Computed values

HSE06 hybrid DFT predicts that BaSrYNbO6 [F-43m] has a computed band-gap energy of 4.51 eV. r2SCAN meta-GGA gives La4PtO7 [C2/m] a computed band-gap energy of 0.73 eV.